Task: estimate the r²SCAN+rVV10 shifted to the HSE06 gap result for orthorhombic C₂H₆AlCl₃Te in Pbcm.
Answer: refractive index at 589 nm for light polarized along a 1.77, real part of the refractive index for E ∥ b at 589 nm 1.76 and index of refraction along c at a wavelength of 589 nm 1.80

Q: What does r²SCAN+rVV10 shifted to the HSE06 gap give for monoclinic CsTaOCl₄ in C2?
A: The real part of the refractive index for E ∥ b at 589 nm is 1.92, the n (λ = 589 nm, E at 54° to c) is 1.97 and the 589 nm refractive index along an indicatrix axis inclined at 33° to a is 2.00.

Q: What does r²SCAN+rVV10 shifted to the HSE06 gap give for rhombohedral K₃Ce₃PaSe₈ in R-3m?
A: The ordinary index n_o at 589 nm (E ⊥ c) is 2.35 and the index of refraction along c at a wavelength of 589 nm is 2.12.

Q: What does r²SCAN shifted to the HSE06 gap give for rhombohedral RbNa₃(NO₃)₄ in R32?
A: The ordinary index n_o at 589 nm (E ⊥ c) is 1.64 and the index of refraction along c at a wavelength of 589 nm is 1.36.

Task: estimate the r²SCAN shifted to the HSE06 gap result for Sr4GeN4 in P21/c.
Answer: n(589 nm) nearly ⊥ bc 2.61, real part of the refractive index for E ∥ b at 589 nm 2.65 and n (λ = 589 nm, E at 3° to c) 2.76

Q: What does r²SCAN+rVV10 shifted to the HSE06 gap give for orthorhombic Ba₂MgHfSe₅ in Cmc2₁?
A: The refractive index at 589 nm for light polarized along a is 2.94, the real part of the refractive index for E ∥ b at 589 nm is 2.78 and the index of refraction along c at a wavelength of 589 nm is 2.60.

Task: estimate the r²SCAN shifted to the HSE06 gap result for monoclinic CaGaTaO₅ in C2/c.
Answer: real part of the refractive index for E ∥ b at 589 nm 1.94, 589 nm refractive index along an indicatrix axis inclined at 42° to a 1.95 and n (λ = 589 nm, E at 18° to c) 1.96

Task: estimate the r²SCAN+rVV10 shifted to the HSE06 gap result for RaCmCl5 in C2/c.
Answer: n (λ = 589 nm, E at 42° to c) 1.85, 589 nm refractive index along an indicatrix axis inclined at 45° to a 1.88 and real part of the refractive index for E ∥ b at 589 nm 1.89

Q: What does r²SCAN+rVV10 shifted to the HSE06 gap give for Rb3LiS2 in Ibam?
A: The refractive index at 589 nm for light polarized along a is 1.99, the real part of the refractive index for E ∥ b at 589 nm is 1.93 and the index of refraction along c at a wavelength of 589 nm is 1.91.

Q: What does r²SCAN+U shifted to the HSE06 gap give for FeSe3O9 in Cc?
A: The real part of the refractive index for E ∥ b at 589 nm is 2.00, the n (λ = 589 nm, E at 59° to c) is 2.04 and the 589 nm refractive index along an indicatrix axis inclined at 29° to a is 2.32.

Q: What does r²SCAN shifted to the HSE06 gap give for orthorhombic CaAlO(BO₃) in Ccc2?
A: The refractive index at 589 nm for light polarized along a is 1.59, the real part of the refractive index for E ∥ b at 589 nm is 1.58 and the index of refraction along c at a wavelength of 589 nm is 1.61.

Task: estimate the r²SCAN shifted to the HSE06 gap result for rhombohedral In₃GaO₆ in R-3.
Answer: ordinary index n_o at 589 nm (E ⊥ c) 2.03 and index of refraction along c at a wavelength of 589 nm 2.01

Task: estimate the r²SCAN+rVV10 shifted to the HSE06 gap result for monoclinic K₆SI₂Cl₂ in C2/m.
Answer: real part of the refractive index for E ∥ b at 589 nm 1.65, 589 nm refractive index along an indicatrix axis inclined at 30° to a 1.66 and n (λ = 589 nm, E at 50° to c) 1.68

Q: What does r²SCAN shifted to the HSE06 gap give for rhombohedral Li₂ZrTeO₆ in R3?
A: The ordinary index n_o at 589 nm (E ⊥ c) is 1.95 and the index of refraction along c at a wavelength of 589 nm is 1.96.

Task: estimate the r²SCAN+rVV10 shifted to the HSE06 gap result for orthorhombic RbNa₂Bi in Pmmn.
Answer: refractive index at 589 nm for light polarized along a 3.64, real part of the refractive index for E ∥ b at 589 nm 3.22 and index of refraction along c at a wavelength of 589 nm 3.56

Task: estimate the r²SCAN+rVV10 shifted to the HSE06 gap result for orthorhombic CsYCdSe₃ in Cmcm.
Answer: refractive index at 589 nm for light polarized along a 2.48, real part of the refractive index for E ∥ b at 589 nm 2.35 and index of refraction along c at a wavelength of 589 nm 2.51

Task: estimate the r²SCAN+U shifted to the HSE06 gap result for LiTlMoF6 in C2.
Answer: 589 nm refractive index along an indicatrix axis inclined at 38° to a 1.64, real part of the refractive index for E ∥ b at 589 nm 1.66 and n (λ = 589 nm, E at 39° to c) 1.70

Task: estimate the r²SCAN+rVV10 shifted to the HSE06 gap result for KGaGe2F8 in P-1.
Answer: refractive index at 589 nm for light polarized at 32° to b 1.57, 589 nm refractive index along an indicatrix axis inclined at 36° to a 1.61 and n (λ = 589 nm, E at 8° to c) 1.69

Q: What does r²SCAN+U+rVV10 shifted to the HSE06 gap give for monoclinic Tl₂VI₄Br₂ in C2/m?
A: The n (λ = 589 nm, E at 44° to c) is 1.56, the 589 nm refractive index along an indicatrix axis inclined at 40° to a is 2.10 and the real part of the refractive index for E ∥ b at 589 nm is 2.33.

Task: estimate the r²SCAN shifted to the HSE06 gap result for rhombohedral Mg₂InPaO₆ in R3.
Answer: ordinary index n_o at 589 nm (E ⊥ c) 1.96 and index of refraction along c at a wavelength of 589 nm 1.94

Task: estimate the r²SCAN+U shifted to the HSE06 gap result for monoclinic Li₂CoCl₄ in P2/m.
Answer: n (λ = 589 nm, E at 52° to c) 1.77, 589 nm refractive index along an indicatrix axis inclined at 32° to a 1.78 and real part of the refractive index for E ∥ b at 589 nm 1.80

Q: What does r²SCAN+rVV10 shifted to the HSE06 gap give for monoclinic K₃NpTi₂Te₆ in C2/m?
A: The refractive index at 589 nm for light polarized at 32° to b is 1.85, the 589 nm refractive index along an indicatrix axis inclined at 32° to a is 2.36 and the RI (λ = 589 nm, ⊥ ab plane) is 2.61.

Task: estimate the r²SCAN+rVV10 shifted to the HSE06 gap result for Cs3Tl3GeBr8 in R-3m.
Answer: ordinary index n_o at 589 nm (E ⊥ c) 1.96 and index of refraction along c at a wavelength of 589 nm 1.95

Q: What does r²SCAN+rVV10 shifted to the HSE06 gap give for orthorhombic CsLiCu₂I₄ in I222?
A: The refractive index at 589 nm for light polarized along a is 1.99, the real part of the refractive index for E ∥ b at 589 nm is 1.94 and the index of refraction along c at a wavelength of 589 nm is 1.95.

Task: estimate the r²SCAN+rVV10 shifted to the HSE06 gap result for orthorhombic Cs₂NaInP₂ in Ibam.
Answer: refractive index at 589 nm for light polarized along a 2.90, real part of the refractive index for E ∥ b at 589 nm 2.81 and index of refraction along c at a wavelength of 589 nm 3.08

Q: What does r²SCAN shifted to the HSE06 gap give for tetragonal CsAcF₄ in P4/mmm?
A: The ordinary index n_o at 589 nm (E ⊥ c) is 1.53 and the index of refraction along c at a wavelength of 589 nm is 1.52.

Q: What does r²SCAN shifted to the HSE06 gap give for monoclinic La₃O₃(AsO₄) in C2/m?
A: The real part of the refractive index for E ∥ b at 589 nm is 1.87, the n (λ = 589 nm, E at 53° to c) is 1.90 and the 589 nm refractive index along an indicatrix axis inclined at 34° to a is 1.90.

Task: estimate the r²SCAN shifted to the HSE06 gap result for orthorhombic Y(SeO₃)Br in Pnma.
Answer: refractive index at 589 nm for light polarized along a 1.83, real part of the refractive index for E ∥ b at 589 nm 1.86 and index of refraction along c at a wavelength of 589 nm 1.93

Q: What does r²SCAN shifted to the HSE06 gap give for rhombohedral Na₈AmSi₆O₁₈ in R-3m?
A: The ordinary index n_o at 589 nm (E ⊥ c) is 1.60 and the index of refraction along c at a wavelength of 589 nm is 1.61.

Task: estimate the r²SCAN+rVV10 shifted to the HSE06 gap result for monoclinic C₈H₅FO₄ in P2₁/m.
Answer: 589 nm refractive index along an indicatrix axis inclined at 30° to a 1.46, n (λ = 589 nm, E at 27° to c) 1.96 and real part of the refractive index for E ∥ b at 589 nm 1.96

Task: estimate the r²SCAN shifted to the HSE06 gap result for Tb3CuSnS7 in P63.
Answer: ordinary index n_o at 589 nm (E ⊥ c) 2.79 and index of refraction along c at a wavelength of 589 nm 2.75

Q: What does r²SCAN+rVV10 shifted to the HSE06 gap give for rhombohedral HgZrI₂ in R3m?
A: The ordinary index n_o at 589 nm (E ⊥ c) is 3.96 and the index of refraction along c at a wavelength of 589 nm is 2.58.